Calculated properties

AgK3F7 [Cm] by HSE06 -> largest sphere-integrated Ag moment magnitude 0.38 Bohr magnetons, largest sphere-integrated F moment magnitude 0.26 Bohr magnetons
ZrMnRa2O6 [Fm-3m] by HSE06 -> largest sphere-integrated Mn moment magnitude 2.72 Bohr magnetons
Ra3Os2O9 [R-3m] by HSE06 -> largest sphere-integrated Os moment magnitude 0.74 Bohr magnetons, largest sphere-integrated O moment magnitude 0.19 Bohr magnetons
UCdLi2Cl8 [P2/m] by HSE06 -> largest sphere-integrated U moment magnitude 1.86 Bohr magnetons
Mn2ZnBaF8 [P2/m] by HSE06 -> largest sphere-integrated Mn moment magnitude 4.23 Bohr magnetons
monoclinic Li2V2P3O12 by HSE06 -> largest sphere-integrated V moment magnitude 1.52 Bohr magnetons
perovskite CoTlF3 by HSE06 -> largest sphere-integrated Co moment magnitude 2.66 Bohr magnetons
CrGeVO6 [P42nm] by HSE06 -> largest sphere-integrated Cr moment magnitude 2.38 Bohr magnetons